Simulation summary

monoclinic Ge2S3Se (Pm) was studied in rev-vdW-DF2, where its minimum optical phonon frequency ω_min at the Γ point (imaginary modes negative) equals 90.51 cm-1. Within PBEsol, HP-Bi2O3 (P31c) (+0.8% isotropic strain within the (0001) plane) is found to have a minimum optical phonon frequency ω_min at the Γ point (imaginary modes negative) of 39.41 cm-1, an average ε∞ of 7.604, a direction-averaged n(0) of 2.757 and a Δn (ne − no) of 0.023. Experiment gives unstrained Bi2O3 (monoclinic, P21/c) a refractive index of 2.45 (at 589 nm, only one index listed).